Computed values

* ScAlCO in R-3m, No. 166: PBEsol ε_s 23.8
* AlAsO4 in P3121: r2SCAN ε_s 4.9
* Rb2MgSiO4 in I-4, No. 82: r2SCAN ε_s 9.7
* wurtzite gallium nitride: PBE ε_s 10.9 [observed: static permittivity = 9 (wurtzite)]
* NaLiNb2O6 in R3, No. 146, P = 8 GPa: PBEsol ε_s 39.3
* cadmium silicon phosphide in Pna21, No. 33: r2SCAN ε_s 12.0
* corundum-type indium oxide, (0001)-plane biaxial strain: +1%: PBE (remark: doubtful) ε_s 14.3
* CsLuO2 in I-42d, No. 122: r2SCAN ε_s 9.4
* NaInF4 in R-3m, No. 166: PBEsol ε_s 8.5
* Ca6Ti5GeO18 in P21, No. 4: r2SCAN ε_s 131.4
* Zr2N2Se in P63/mmc, No. 194: r²SCAN+rVV10 ε_s 22.4
* low quartz (silica), P = 1.5 GPa: PBEsol ε_s 4.7 [observed: SiO2 (quartz, P3121) at ambient pressure: static permittivity = 4.52]
* GaAl2As3 in Imm2, No. 44: PBEsol ε_s 12.8
* Tl2HgBr4 in P4/mmm, No. 123: r²SCAN+rVV10 ε_s 31.5
* CdMgZn2Se4 in P-42m, No. 111: PBE (remark: doubtful) ε_s 10.0
* In2AlP2As in Imm2, No. 44, uniaxial strain ∥ [010]: -1%: PBEsol (remark: doubtful) ε_s 13.5
* Li2InGaTe4 in I-4, No. 82: PBEsol ε_s 10.1
* RaHfS3 in I4/mcm, No. 140: r2SCAN ε_s 59.6
* osarsite (OsAsS): r2SCAN ε_s 22.2
* cadmium chloride in R-3m, No. 166: r²SCAN+D3(BJ) ε_s 6.4
* Al4Sb3As in P-43m: PBEsol (remark: doubtful) ε_s 13.2
* KNa2Al3F12 in C2: r2SCAN ε_s 4.8
* GaAl5P3As3 in P3m1, No. 156, (0001)-plane biaxial strain: -1%: r2SCAN ε_s 10.1
* PtHf2N2I4 in C2/m, No. 12: r²SCAN+D4 ε_s 11.5
* GeTiO4 in Cmmm, No. 65: PBEsol (remark: doubtful) ε_s 65.3
* NaZn4As3 in R-3m, No. 166: r2SCAN ε_s 34.2
* γ-germanium nitride in Fd-3m, No. 227: PBE ε_s 16.4 [observed: Ge3N4 (amorphous): static permittivity = 8 (film, vapor deposited, average over growth temperatures)]
* Be2SiSe4 in I-4, No. 82: r2SCAN ε_s 8.4
* Sr2ScAsO6 in I4/m, No. 87: PBEsol ε_s 24.4
* Ba2ZnMoO6 in Fm-3m, at 16 GPa: r2SCAN ε_s 22.7
* Hf3ZrO8 in Immm: PBE ε_s 31.2
* CdZn3S3Se in R3m, No. 160, (0001)-plane biaxial strain: +3%: PBEsol (remark: doubtful) ε_s 10.4